Calculated properties

formula, space group, functional, result
triclinic Mg₂In₄Bi₃, "P1̄, #2", r2SCAN+rVV10, N(EF) with SOC 0.41 per eV per atom
monoclinic KTaS₄, "C2/c, #15", r2SCAN+rVV10 shifted to the HSE06 gap, calculated offset of the absorption onset above the band gap 0.19 eV; direct absorption onset at α = 10 μm⁻¹ 2.21 eV; direct contribution to the absorption coefficient at 589 nm 6.0 per μm; ideal PCE at 0.5 μm absorber thickness (direct transitions only) 22.5 %